Calculated properties

* SrSO4 (P2_1/c, no. 14), at 600 K: r²SCAN phonon frequency below which 50% of the heat is carried for a grain size of 100 nm 58 1/cm